First-principles data

## S1 Se3 Ti2 in P3m1
rev-vdW-DF2 results
unit cell volume: 259.2 Å³
number of formula units Z: 2